Computed values

Li15Mg2Ge2 (space group R-3m) by GGA-PBE => total magnetic moment per formula unit 0.00 Bohr magnetons
Sr4CrV3O12 (space group Cmmm, No. 65) by r2SCAN+U => net moment per formula unit 0.00 μB
Cs4EuMgTe4 (space group I222) by GGA-PBE => net moment per formula unit 7.0 μB
Mo2PoO8 (space group P3m1) by r2SCAN+D4 => magnetic moment 0.00 μB per formula unit
CuAuI4 (space group C2/c, No. 15) by HSE => total spin moment 0.00 μB per formula unit
Fe14CoGa (space group Cmmm, No. 65) by r²SCAN => net magnetic moment 38.48 μB per formula unit
MnCu4Al5 (space group P4/mmm, No. 123) by MS-PBEl (remark: another spin order may be lower) => net magnetic moment 1.16 μB/formula unit
Ba3MgSn2O9 (space group P-3m1, No. 164) by r²SCAN => net moment 2.00 μB/formula unit
Sc7BCl12 (space group R3, No. 146) by r²SCAN => total magnetic moment 0.00 μB per formula unit
Zr3N (space group Im-3, No. 204) by r²SCAN (remark: the magnetic order is undecided) => magnetic moment per formula unit 0.46 μB
yttrium dialuminide (space group Fd-3m, No. 227) by GGA-PBEsol => magnetic moment per formula unit 0.00 μB
Pt2CuIn (space group P4/mmm) by r²SCAN => net magnetic moment 0.00 μB per formula unit
RuCo (space group R-3m, No. 166) by r²SCAN (remark: not the ground state) => net moment 2.17 μB/formula unit
Au3IrI6 (space group R-3, No. 148) by r2SCAN+D4 => total magnetic moment per formula unit 0.00 Bohr magnetons
MgVSiO5 (space group Cc, No. 9) by r2SCAN+U => net moment per formula unit 1.00 μB
FeAlSb (space group F-43m, No. 216) by r2SCAN+rVV10 => total magnetic moment 0.00 μB per formula unit